{"formula": "Sn2Zr8Sb", "sg": "C2/m, #12", "xc": "r2SCAN meta-GGA", "volume of the conventional unit cell [Å³]": 496.1, "number of atoms in the cell": 22}
{"formula": "CrP", "sg": "P63/mmc, #194", "xc": "MACE-MPA-0 (machine-learned potential)", "cell volume V [Å³]": 49.72, "number of atoms in the cell": 4}
{"formula": "TaNbMo2P4", "sg": "P3m1", "xc": "SevenNet-l3i5 (machine-learned potential)", "cell volume V [Å³]": 123.0, "number of atoms in the cell": 8}
{"formula": "Co9P", "sg": "R32, #155", "xc": "r2SCAN meta-GGA", "unit cell volume (hexagonal axes) [Å³]": 648.6, "number of formula units Z": 6}
{"formula": "GaIr7", "sg": "Fm-3m, #225", "xc": "r2SCAN meta-GGA", "unit cell volume [Å³]": 456.2, "number of atoms in the cell": 32}
{"formula": "InP", "xc": "r2SCAN meta-GGA", "unit cell volume (Z = 4) [Å³]": 206.1, "volume per atom [Å³]": 25.76}
{"formula": "WTa", "sg": "Cmmm, #65", "xc": "r2SCAN meta-GGA", "unit cell volume [Å³]": 67.39, "number of atoms in the cell": 4}
{"formula": "CrPbF6", "sg": "R-3m, #166", "xc": "r2SCAN meta-GGA", "conventional cell volume (hexagonal axes, 24 atoms) [Å³]": 306.9, "volume per atom [Å³]": 12.79}
{"formula": "NbSb2", "sg": "C2/m", "xc": "r2SCAN meta-GGA", "cell volume (Z = 4) [Å³]": 274.9}
{"formula": "CaO", "xc": "DFT (PBE)", "volume of the unit cell [Å³]": 113.3, "number of formula units Z": 4, "volume per atom [Å³]": 14.17}
{"formula": "Au4OS", "sg": "P-43m, #215", "xc": "DFT (PBEsol)", "cell volume [Å³]": 120.4, "number of atoms in the cell": 6}
{"formula": "Bi2CaSiO6", "sg": "Cmc21, #36", "xc": "r2SCAN+rVV10", "volume of the unit cell (Z = 4) [Å³]": 568.0, "volume per atom [Å³]": 14.20}
{"formula": "Zn2Pb4SeTe5", "sg": "Pm, #6", "xc": "DFT (PBE)", "unit-cell volume [Å³]": 414.9, "number of atoms in the cell": 12}
{"formula": "Al2CaTe2Se2", "sg": "Pnc2, #30", "xc": "DFT (PBEsol)", "cell volume (14 atoms) [Å³]": 382.5}
{"formula": "wurtzite AlSb", "sg": "P63mc, #186", "xc": "DFT (PBEsol)", "volume of the unit cell [Å³]": 116.4, "number of formula units Z": 2}
{"formula": "Ba3Fe4Zn2As4P2", "sg": "I4/mmm", "xc": "r2SCAN meta-GGA", "volume of the unit cell (Z = 2) [Å³]": 638.4, "volume per atom [Å³]": 21.28}
{"formula": "IrNiGe2", "sg": "P21/c, #14", "xc": "r2SCAN+rVV10", "unit cell volume (Z = 4) [Å³]": 230.9, "volume per atom [Å³]": 14.43}
{"formula": "MnEuH5", "sg": "Pnma, #62", "xc": "r2SCAN meta-GGA", "unit cell volume [Å³]": 242.5, "number of atoms in the cell": 28, "volume per atom [Å³]": 8.660}
{"formula": "La4Ti3O12", "sg": "R-3", "xc": "DFT (PBE)", "unit-cell volume (hexagonal axes, 57 atoms) [Å³]": 715.9}
{"formula": "Mg2GeO4", "sg": "P-3m1, #164", "xc": "SevenNet-l3i5 (machine-learned potential)", "cell volume (Z = 2) [Å³]": 159.4, "volume per atom [Å³]": 11.38}
{"formula": "GaIn2As3", "sg": "Cmc21, #36", "xc": "DFT (PBE)", "volume of the unit cell [Å³]": 660.8, "number of atoms in the cell": 24}
{"formula": "NaGeSb", "sg": "P63mc, #186", "xc": "HISS", "unit cell volume [Å³]": 167.3, "number of formula units Z": 2}
{"formula": "Fe5GaAl4", "sg": "P4/mmm", "xc": "r2SCAN meta-GGA", "unit cell volume [Å³]": 127.9, "number of formula units Z": 1}
{"formula": "rock-salt ZrC", "xc": "DFT-LDA", "volume of the unit cell [Å³]": 99.40, "number of formula units Z": 4}